Simulation summary

orthorhombic Sc₃Hf₂Al₃ (space group Immm, orthorhombic) / r2SCAN meta-GGA / ħω_p (intraband, unscreened): 3.10 eV / smallest eigenvalue of the unscreened plasma frequency tensor: 1.22 eV / lowest bulk plasmon energy: 14.99 eV / total solar absorptance of an opaque surface: 43 % / luminous transmittance of a 10 nm thick film: 17 % / energy width ΔE of the hyperbolic window: 0.00 eV